Simulation summary

| crystal | space group | functional | result |
|---|---|---|---|
| B3Al3P2Sb4 | #156 | DFT-PBEsol | cell volume V (12 atoms) 228.3 Å³ |
| Zr3GeSi2N8 | #6 | MACE-MPA-0+D3(BJ) (machine-learned potential) | unit cell volume (14 atoms) 191.1 Å³ |
| HgNb2Te4 | #156 | vdW-DF3-opt2 | volume of the unit cell (Z = 1) 196.7 Å³; volume per atom 28.10 Å³ |
| Zr3NiPd3As4 | #6 | DFT-r2SCAN | cell volume (Z = 1) 194.6 Å³ |
| Sr2HfZrO6 | P4/mmm | PBE+U | cell volume V 144.1 Å³; number of atoms in the cell 10 |
| Hf2Ti2CN3 | Pmm2 | DFT-PBE | conventional cell volume 87.30 Å³; number of formula units Z 1 |
| Pd3PtCu12 | #123 | DFT-r2SCAN | cell volume V (Z = 1) 198.6 Å³; volume per atom 12.41 Å³ |
| InPd4BiSb2 | #1 | PET-OMat-S (machine-learned potential) | unit-cell volume (Z = 2) 344.0 Å³; volume per atom 21.50 Å³ |
| Ga2F3 | #12 | DFT-HSE06 | conventional cell volume (20 atoms) 295.6 Å³ |
| Li4Sr2CaSi2N6 | C2/m | HSEsol | cell volume V 348.0 Å³; number of formula units Z 2 |
| ScRu3Au | Pbcm | DFT-r2SCAN | cell volume V 311.2 Å³; number of atoms in the cell 20 |
| BiCuO2 | R-3m | GAM | unit cell volume (hexagonal axes, 12 atoms) 219.6 Å³ |
| YSbO4 | P21/c | DFT-r2SCAN | unit cell volume 156.3 Å³; number of formula units Z 2; volume per atom 13.02 Å³ |
| ZrPb4Ge5 | #82 | DFT-r2SCAN | unit-cell volume 628.7 Å³; number of formula units Z 2 |
| FeMnPdNi | #47 | MACE-MPA-0 (machine-learned potential) | unit cell volume (4 atoms) 52.65 Å³ |
| vaterite-type GdBO3 | #15 | PBE+U | unit cell volume 696.0 Å³; number of formula units Z 12 |
| Hf3TaPd2 | #99 | r2SCAN+rVV10 | cell volume V (Z = 1) 111.7 Å³ |
| Ga4Al2SbAs5 | C2 | DFT-HSE06 | cell volume V 464.6 Å³; number of formula units Z 2 |
| rhombohedral SbI3 | R-3 | DFT-PBE | unit cell volume (hexagonal axes) 1182 Å³; number of formula units Z 6 |
| Ti4RuPd | P4/mmm | DFT-PBEsol | volume of the conventional unit cell 90.64 Å³; number of atoms in the cell 6 |
| Mg(HF)2(BF4)2 | #14 | r2SCAN+rVV10 | unit cell volume 319.5 Å³; number of formula units Z 2; volume per atom 10.65 Å³ |
| Nb3S2 | #139 | rev-vdW-DF2 | cell volume 171.2 Å³; number of formula units Z 2; volume per atom 17.12 Å³ |
| BaYCuS3 | Cmcm | DFT-r2SCAN | volume of the unit cell (24 atoms) 555.6 Å³; volume per atom 23.15 Å³ |
| Mg3BeFe8O16 | P63mc | DFT-r2SCAN | unit cell volume 576.8 Å³; number of formula units Z 2 |
| PbFCl-type BaFI | - | DFT (LDA) | cell volume 160.7 Å³; number of atoms in the cell 6 |
| TiMo3Si8 | #6 | PET-MAD-S 1.6 (machine-learned potential) | unit cell volume 169.8 Å³; number of formula units Z 1 |
| TiAgSn | #194 | DFT-PBEsol | volume of the conventional unit cell (Z = 2) 110.2 Å³; volume per atom 18.37 Å³ |
| W2Ru2Cu3Ni | #69 | DFT-PBEsol | unit-cell volume 411.1 Å³; number of formula units Z 4; volume per atom 12.85 Å³ |
| Nb2Ta | #12 | DFT-r2SCAN | conventional cell volume 108.1 Å³; number of formula units Z 2; volume per atom 18.01 Å³ |
| MgFe4O5 | P-1 | r2SCAN+U | unit-cell volume 101.3 Å³; number of atoms in the cell 10 |
| CdHg3STe3 | #25 | DFT-PBE | unit cell volume 272.6 Å³; number of atoms in the cell 8 |
| body-centered cubic Nb | - | DFT-r2SCAN | unit-cell volume (2 atoms) 36.58 Å³ |